Computed values

With r2SCAN, we obtain for a substitutional Bi impurity at the Sr site (Bi(Sr)) (8-fold site) in strontium orthogermanate (Sr2GeO4) (P21/c, No. 14) (1-in-8 replacement) a total spin moment ms of the cell of 1 Bohr magnetons. Calculations on double perovskite Tb2NiMnO6 with r2SCAN+U shifted to the HSE06 gap yield a n(0) of 2.30, an optical permittivity ε_opt of 5.27, a refractive index n (λ = 589 nm) of 2.42, a long-wavelength birefringence of 0.045, a birefringence value (Δn) at λ = 589 nm of 0.057 and an Abbe number of 12. With r2SCAN, we obtain for Sr2NbN3 (Cmc21, No. 36) an energy separation ΔE to the next valence band of 0.02 eV. With r2SCAN, we obtain for MgVPt2 (P4/mmm, No. 123) a DOS at the Fermi level of 0.41 per eV per atom. With r2SCAN+rVV10 with HSE06 band edges, we obtain for As on the P site (As(P)) in ordered InAs0.75P0.25 (Pmm2, No. 25) (under the most favorable growth conditions for the defect) an E_form at the VBM (q = 0) of 0.03 eV. With r2SCAN+rVV10 shifted to the HSE06 gap, we obtain for C10H8O2 (P-1, No. 2) a n(0) of 1.81, an optical permittivity ε_opt of 3.28, a refractive index n (λ = 589 nm) of 1.87, a long-wavelength birefringence of 0.350, a birefringence value (Δn) at λ = 589 nm of 0.420 and an Abbe number of 17. Calculations on La4InGe2 (I-42d, No. 122) with r2SCAN yield a mean imaginary part of the interband dielectric function from 800 to 2500 nm of 30. Calculations on Tb3NTe3 (P21/c, No. 14) with r2SCAN+rVV10 yield a n(Tb 5d) per atom summed over filled states of 1.8, a mean energy of the filled terbium 5d states measured from the valence band edge of -2.75 eV, a n(N 2p) per atom summed over filled states of 4.0, a mean energy of the filled nitrogen 2p states measured from the valence band edge of -2.66 eV, a n(Te 5s) per atom summed over filled states of 1.7 and a mean energy of the filled tellurium 5s states measured from the valence band edge of -10.62 eV.